Simulation summary

compound, space group, functional, ε∞ (scissor-corrected to the HSE06 gap), static relative permittivity εr with the bandgap opened to match HSE06
BeK4As2, "R-3m, rhombohedral", "PBEsol, with the gap widened to HSE06's", 4.2, 8.1